Computed values

crystal	symmetry	functional	remark	net magnetic moment [μB per formula unit]
PbNb2O6	P-31c	r²SCAN	-	0.00
tetragonal Mn₂FeCo	#123	GGA-PBEsol	other calculations of this phase find no net moment	6.97
orthorhombic Sc₂MnCo₃	#65	r²SCAN	another spin order may be lower	4.81
orthorhombic LiCo₂O₄	#74	r²SCAN	not the ground state	5.00
trigonal Zr₃CrAl₂C₂	#156	r²SCAN	another spin order may be lower	1.93
double perovskite Sr₂CoReO₆	-	GGA-PBE	not the ground state	2.0
CrVO4-type GaPO₄	-	r²SCAN	-	0.00
orthorhombic HgSn₂As₂	#58	r2SCANh	-	0.00
hexagonal W₇Co₆B₈	#175	GGA-PBE	-	0.00
monoclinic PbLa₄I₅	#12	GGA-PBE	-	0.00
tetragonal Mn₄NiCu₄	#139	r²SCAN	-	0.00
Ti4CrAlN2	P-6m2	vdW-DF-C09	another spin order may be lower	2.4
hexagonal RbLuS₂	#194	r2SCAN+rVV10	-	0.00
FeCoNi	P3m1	GGA-PBE	another spin order may be lower	4.74
tetragonal EuPt₂As₂	#129	r²SCAN	-	0.00
monoclinic Ir₅Pt₃Ni₂	#8	r²SCAN	another spin order may be lower	1.66
α-UO₃	#164	r2SCAN+rVV10	-	0.00
trigonal CaBe₂As₂	#164	GGA-PBE	-	0.00
monoclinic RbVOI₄	#12	optB88-vdW	another spin order may be lower	0.81
monoclinic La₂SiN₂S₂	#15	r2SCAN+rVV10	-	0.00
cubic Li₂S	-	HSE	-	0.00
rhombohedral VHfTaSe₆	#146	rev-vdW-DF2	another spin order may be lower	1.75
tetragonal TaRuFe₂	#123	GGA-PBEsol	another spin order may be lower	2.49
tetragonal BiOCl	#129	HSE06+D3	-	0.00
monoclinic VO₂F	#6	r2SCAN+U	-	0.00
rocksalt LiH	-	r²SCAN	-	0.00
orthorhombic AgAl₃Sb₂Te₂	#26	r2SCAN+rVV10	-	0.00
trigonal Pr₂O₃	#164	LAK	other calculations of this phase find no net moment	4.0
tetragonal Tl₄CdTe₃	#140	r2SCANh	-	0.00
tetragonal Co₈GeN	#111	PBE+D2	another spin order may be lower	8.75
monoclinic Rh₃MnAs₄	#6	DFT-LDA	other calculations of this phase find no net moment	1.15
tetragonal KMnS₂	#122	r²SCAN	-	0.00